With r²SCAN, we obtain for Ag4Au3Zn4 intermetallic (No. 44) a real part of the dielectric function at 633 nm of -19 and an imaginary part of the dielectric constant at a wavelength of 633 nm of 13.

Calculations on Mg4IrGa intermetallic (No. 140) with r²SCAN yield a real part of the dielectric function at 633 nm of -7.7 and an imaginary part of the dielectric constant at a wavelength of 633 nm of 17.

With r²SCAN, we obtain for Y2Al2Ge2C (No. 139) a real part of the dielectric function at 633 nm of 6.3 and an imaginary part of the dielectric constant at a wavelength of 633 nm of 26.

Calculations on TiPd6Cu intermetallic (No. 123) with r²SCAN yield a real part of the dielectric function at 633 nm of -2.6 and an imaginary part of the dielectric constant at a wavelength of 633 nm of 43.

With r²SCAN, we obtain for the yttrium platinum zinc germanide YPtZnGe2 (No. 119) a real part of the dielectric function at 633 nm of 0.16 and an imaginary part of the dielectric constant at a wavelength of 633 nm of 19.

With r²SCAN, we obtain for W2FePt intermetallic (No. 123) a real part of the dielectric function at 633 nm of -3.0 and an imaginary part of the dielectric constant at a wavelength of 633 nm of 31.

Calculations on LaMg2In intermetallic (No. 123) with r²SCAN yield a real part of the dielectric function at 633 nm of -10 and an imaginary part of the dielectric constant at a wavelength of 633 nm of 23.

With r²SCAN, we obtain for LaAg3Au intermetallic (No. 11) a real part of the dielectric function at 633 nm of -8.7 and an imaginary part of the dielectric constant at a wavelength of 633 nm of 14.

Calculations on MgHf2Zr6 intermetallic (No. 187) with r²SCAN yield a real part of the dielectric function at 633 nm of -4.9 and an imaginary part of the dielectric constant at a wavelength of 633 nm of 20.

With r²SCAN, we obtain for the zirconium cobalt aluminum silicide Zr3CoAl3Si2 (No. 189) a real part of the dielectric function at 633 nm of 5.1 and an imaginary part of the dielectric constant at a wavelength of 633 nm of 24.

Calculations on MgPd5Ag2 intermetallic (No. 139) with r²SCAN yield a real part of the dielectric function at 633 nm of -8.9 and an imaginary part of the dielectric constant at a wavelength of 633 nm of 17.

Calculations on ZrPtZn5 (P4/mmm) with r²SCAN yield a real part of the dielectric function at 633 nm of -0.37 and an imaginary part of the dielectric constant at a wavelength of 633 nm of 13.

Calculations on RhIr2Pt intermetallic (No. 160) with r²SCAN yield a real part of the dielectric function at 633 nm of -29 and an imaginary part of the dielectric constant at a wavelength of 633 nm of 32.

Calculations on Ti2Zn5Al intermetallic (No. 55) with r²SCAN yield a real part of the dielectric function at 633 nm of 1.8 and an imaginary part of the dielectric constant at a wavelength of 633 nm of 16.

Calculations on the calcium lanthanum rhodium arsenide CaLa2Rh4As3 (No. 115) with r²SCAN yield a real part of the dielectric function at 633 nm of 18 and an imaginary part of the dielectric constant at a wavelength of 633 nm of 23.

Calculations on TaPt14Cu intermetallic (No. 123) with r²SCAN yield a real part of the dielectric function at 633 nm of -17 and an imaginary part of the dielectric constant at a wavelength of 633 nm of 34.